Simulation summary

1. TiK8As4 (space group Fd-3m): r²SCAN+rVV10 mean on site force constant (K) 30 N/m, mean on site force constant (Ti) 157 N/m, mean on site force constant (As) 69 N/m
2. Cs2RbGe2Br7 (space group C2/m), interstitial H, in the growth that favours it most: r²SCAN+rVV10 with HSE06 band edges formation energy with Fermi level at valence band top (charge +1) 1.27 eV, formation energy with Fermi level at valence band top (charge 0) 1.68 eV, formation energy with Fermi level at valence band top (charge -1) 2.15 eV
3. C32H28N6NiO4 (space group P-1): r²SCAN+rVV10 shifted to the HSE06 gap onset of direct absorption at 1 per μm 4.53 eV, calculated onset above band gap 0.54 eV, onset of direct absorption at 10 per μm 4.99 eV, direct absorption at 589 nm 0.00 per μm, efficiency of an ideal solar cell 0.5 μm thick by direct absorption 0.0 %
4. Rb3TeO4F (space group P-43m): r2SCAN field gradient's asymmetry (O) 0.00, quadrupole coupling size (O) 8.88 MHz, highest NQR line (O) 2.66 MHz, field gradient Vzz (F) 0.00 ×10²¹ V/m²
5. In5AgHf4 (space group P4/mmm): r2SCAN wavelength (dip in reflectance) 490 nm, reflectance (dip in reflectance) 49 %
6. tantalum(IV) selenide (space group P-6m2), bromine replacing selenium (site 1 of 4), 1 in every 24 substituted: r²SCAN+D3(BJ) substitution energy -0.4 eV
7. vertical W0.25Mo0.75Te2/WSe2 heterostructure of monolayers: r²SCAN+rVV10 with HSE06 band edges electron barrier from the lower sheet into the upper -0.192 eV
8. AlInAg2Se4 (space group I-4): r²SCAN+rVV10 mean on site force constant (Ag) 49 N/m, mean on site force constant (In) 141 N/m, mean on site force constant (Al) 168 N/m, mean on site force constant (Se) 130 N/m
9. orthorhombic LaGaO3 (space group Pnma), +3.6% shear strain between [100] and [010]: r2SCAN (remark: doubtful) energy relative to the unstrained cell 3.372 meV/atom, shear stress 2.486 GPa
10. FeNb2B2 (space group Immm): r2SCAN mean Bader basin volume (Nb) 12.7 Å³, mean Bader basin volume (Fe) 11.5 Å³, mean Bader basin volume (B) 9.9 Å³
11. In0.25Al0.125Ga0.625As/Al0.375Ga0.625As0.9375Sb0.0625 heterojunction on a (001) GaAs substrate: HSE06 with spin–orbit coupling electron barrier from the first layer into the second 0.376 eV, hole barrier from the first layer into the second 0.120 eV, calculated first layer's gap 1.16 eV, calculated second layer's gap 1.65 eV
12. Ga2Bi2BaO7 (space group C2), T/K = 300: r2SCAN cubic forces at classical thermal displacements percent of harmonic 18, four phonon percent of heat carrying phonons scattering 16, tunnelling percent of conductivity 13